{"compound": "C12H8Cl2N2", "space_group": "P21/c", "method": "r²SCAN+rVV10", "elastic constant (C11) [GPa]": 28.7, "elastic constant (C12) [GPa]": 5.9, "elastic constant (C13) [GPa]": 6.2, "elastic constant (C22) [GPa]": 17.0, "elastic constant (C23) [GPa]": 8.4, "elastic constant (C33) [GPa]": 21.2}
{"compound": "HfTi2Ru3", "space_group": "P4/mmm", "method": "DFT (r2SCAN)", "elastic constant (C11) [GPa]": 429, "elastic constant (C12) [GPa]": 110, "elastic constant (C13) [GPa]": 120, "elastic constant (C33) [GPa]": 432, "elastic constant (C44) [GPa]": 87.8, "elastic constant (C66) [GPa]": 88.0}
{"compound": "YMgAl", "space_group": "P-62m", "method": "DFT (r2SCAN)", "elastic constant (C11) [GPa]": 112, "elastic constant (C12) [GPa]": 27.6, "elastic constant (C13) [GPa]": 38.4, "elastic constant (C33) [GPa]": 109, "elastic constant (C44) [GPa]": 63.5}
{"compound": "MgZr4InN2", "space_group": "P-6m2", "method": "DFT (r2SCAN)", "elastic constant (C11) [GPa]": 225, "elastic constant (C12) [GPa]": 50.4, "elastic constant (C13) [GPa]": 84.0, "elastic constant (C33) [GPa]": 192, "elastic constant (C44) [GPa]": 73.5}
{"compound": "NbNiRh", "space_group": "Amm2", "method": "DFT (r2SCAN)", "elastic constant (C44) [GPa]": 104, "elastic constant (C55) [GPa]": 79.8, "elastic constant (C66) [GPa]": 119}
{"compound": "LaAuGaAl2", "space_group": "Imm2", "method": "DFT (r2SCAN)", "elastic constant (C44) [GPa]": 60.1, "elastic constant (C55) [GPa]": 52.9, "elastic constant (C66) [GPa]": 50.0}
{"compound": "Rh2ZnIn2", "space_group": "P4/mbm", "method": "DFT (r2SCAN)", "elastic constant (C11) [GPa]": 181, "elastic constant (C12) [GPa]": 131, "elastic constant (C13) [GPa]": 112, "elastic constant (C33) [GPa]": 197, "elastic constant (C44) [GPa]": 64.1, "elastic constant (C66) [GPa]": 62.8}
{"compound": "Sn4Sb3Se", "space_group": "Cmmm", "method": "r²SCAN+rVV10", "elastic constant (C11) [GPa]": 101, "elastic constant (C12) [GPa]": 23.5, "elastic constant (C13) [GPa]": 56.1, "elastic constant (C22) [GPa]": 129, "elastic constant (C23) [GPa]": 22.5, "elastic constant (C33) [GPa]": 103}
{"compound": "ZnTiSiO5", "space_group": "Cc", "method": "DFT (r2SCAN)", "elastic constant (C46) [GPa]": -1.7}
{"compound": "BaZnS2", "space_group": "Pnma", "method": "r²SCAN+rVV10", "elastic constant (C11) [GPa]": 60.6, "elastic constant (C12) [GPa]": 28.3, "elastic constant (C13) [GPa]": 45.3, "elastic constant (C22) [GPa]": 90.6, "elastic constant (C23) [GPa]": 33.5, "elastic constant (C33) [GPa]": 71.4}
{"compound": "potassium europium double molybdate", "space_group": "P-1", "method": "DFT (r2SCAN)", "elastic constant (C24) [GPa]": -5.4, "elastic constant (C25) [GPa]": 4.3, "elastic constant (C26) [GPa]": -1.0, "elastic constant (C34) [GPa]": -2.9, "elastic constant (C35) [GPa]": 5.9, "elastic constant (C36) [GPa]": -4.1}
{"compound": "CeO(SeO4)", "space_group": "C2/c", "method": "DFT (r2SCAN)", "elastic constant (C44) [GPa]": 13.1, "elastic constant (C55) [GPa]": 58.0, "elastic constant (C66) [GPa]": 13.9, "elastic constant (C15) [GPa]": 29.0, "elastic constant (C25) [GPa]": 2.3, "elastic constant (C35) [GPa]": -31.2}
{"compound": "La2MgBi4", "space_group": "P-4m2", "method": "r²SCAN+rVV10", "elastic constant (C11) [GPa]": 90.3, "elastic constant (C12) [GPa]": 48.3, "elastic constant (C13) [GPa]": 37.7, "elastic constant (C33) [GPa]": 45.0, "elastic constant (C44) [GPa]": 29.4, "elastic constant (C66) [GPa]": 44.7}
{"compound": "ScZrZn6", "space_group": "Amm2", "method": "DFT (r2SCAN)", "elastic constant (C44) [GPa]": 11.1, "elastic constant (C55) [GPa]": 47.7, "elastic constant (C66) [GPa]": 47.6}
{"compound": "Zr3Au2Ga4", "space_group": "C2/m", "method": "DFT (r2SCAN)", "elastic constant (C44) [GPa]": 71.9, "elastic constant (C55) [GPa]": 37.3, "elastic constant (C66) [GPa]": 75.8, "elastic constant (C15) [GPa]": -20.0, "elastic constant (C25) [GPa]": 10.9, "elastic constant (C35) [GPa]": -40.7}
{"compound": "double perovskite La2FeCrO6", "space_group": "P2_1/c", "method": "r²SCAN+U", "elastic constant (C44) [GPa]": 98.1, "elastic constant (C55) [GPa]": 95.7, "elastic constant (C66) [GPa]": 88.1, "elastic constant (C15) [GPa]": 3.2, "elastic constant (C25) [GPa]": 1.7, "elastic constant (C35) [GPa]": -4.2}
{"compound": "YPd4Pt", "space_group": "C2/m", "method": "DFT (r2SCAN)", "elastic constant (C44) [GPa]": 55.0, "elastic constant (C55) [GPa]": 44.6, "elastic constant (C66) [GPa]": 54.8, "elastic constant (C15) [GPa]": 22.5, "elastic constant (C25) [GPa]": -23.4, "elastic constant (C35) [GPa]": 2.0}
{"compound": "C5H8N4O4", "space_group": "Cc", "method": "r²SCAN+rVV10", "elastic constant (C11) [GPa]": 30.1, "elastic constant (C12) [GPa]": 19.7, "elastic constant (C13) [GPa]": 23.9, "elastic constant (C22) [GPa]": 26.0, "elastic constant (C23) [GPa]": 13.4, "elastic constant (C33) [GPa]": 33.4}
{"compound": "Ca3Ti2O7", "space_group": "Cmc2_1", "method": "DFT (r2SCAN)", "elastic constant (C11) [GPa]": 265, "elastic constant (C12) [GPa]": 128, "elastic constant (C13) [GPa]": 119, "elastic constant (C22) [GPa]": 249, "elastic constant (C23) [GPa]": 97.2, "elastic constant (C33) [GPa]": 224}
{"compound": "Sc2CuSi", "space_group": "P2_1/m", "method": "DFT (r2SCAN)", "elastic constant (C44) [GPa]": 77.9, "elastic constant (C55) [GPa]": 44.8, "elastic constant (C66) [GPa]": 76.4, "elastic constant (C15) [GPa]": 0.6, "elastic constant (C25) [GPa]": -7.2, "elastic constant (C35) [GPa]": 18.4}
{"compound": "Y2CuP2O", "space_group": "C2/m", "method": "DFT (r2SCAN)", "elastic constant (C44) [GPa]": 38.1, "elastic constant (C55) [GPa]": 37.4, "elastic constant (C66) [GPa]": 68.6, "elastic constant (C15) [GPa]": 4.1, "elastic constant (C25) [GPa]": 0.2, "elastic constant (C35) [GPa]": 10.4}
{"compound": "Ca4Zn2In", "space_group": "R-3m", "method": "DFT (r2SCAN)", "elastic constant (C11) [GPa]": 49.6, "elastic constant (C12) [GPa]": 26.0, "elastic constant (C13) [GPa]": 10.9, "elastic constant (C33) [GPa]": 52.5, "elastic constant (C44) [GPa]": 16.4, "elastic constant (C14) [GPa]": -3.6}
{"compound": "SrCaNi2In4", "space_group": "Amm2", "method": "DFT (r2SCAN)", "elastic constant (C44) [GPa]": 31.8, "elastic constant (C55) [GPa]": 30.2, "elastic constant (C66) [GPa]": 54.6}
{"compound": "Cs3TlBi2", "space_group": "Ibam", "method": "r²SCAN+rVV10", "elastic constant (C11) [GPa]": 13.0, "elastic constant (C12) [GPa]": 8.3, "elastic constant (C13) [GPa]": 4.1, "elastic constant (C22) [GPa]": 22.2, "elastic constant (C23) [GPa]": 8.5, "elastic constant (C33) [GPa]": 24.4}